Calculated properties

Formula & Space group & Case & Theory & Result \\
\hline
Si19Te8 & R3c & - & r2SCAN meta-GGA & E_hull 109 meV atom⁻¹; cohesive energy 3.91 eV per atom; ρ 4.40 g/cm3; formation energy with SOC 0.050 eV per atom \\
YMoSi & Pnma & - & r2SCAN meta-GGA & K_0 123 GPa \\
Ba3In2(PO4)4 & P21/c & at 600 K & r2SCAN meta-GGA & frequency ω at which the normalized cumulative κ_L of 100 nm grains reaches 50% 42 cm⁻¹; frequency ω at which the normalized cumulative κ_L of 100 nm grains reaches 90% 207 cm⁻¹ \\
Na2NpPuCl8 & P2/m & - & r2SCAN+rVV10 & J_s 0.31 T \\